Simulation summary

DFT (r2SCAN) run on Sr₃Al₄O₉ (space group P1̄) finished: DOS effective mass m_d* of the conduction band = 0.44 m_0, effective density of states at the conduction band edge at room temperature = 7.4e+18 cm^-3, ΔE to next CB = 1.42 eV, effective hole mass = 10 m_0, m_h* (DOS) = 11 m_0, effective density of states for holes at room temperature = 8.6e+20 cm^-3
DFT (r2SCAN) run on Ce₄NS₃Cl₃ (space group Cmc2₁) finished: DOS effective mass m_d* of the conduction band = 28 m_0, effective density of states at the conduction band edge at room temperature = 3.7e+21 cm^-3, gap to the next-higher conduction band in the same spin channel = 0.00 eV, energy separation to the opposite-spin conduction band minimum = 0.02 eV, m_h* (DOS) = 22 m_0, effective density of states for holes at room temperature = 2.6e+21 cm^-3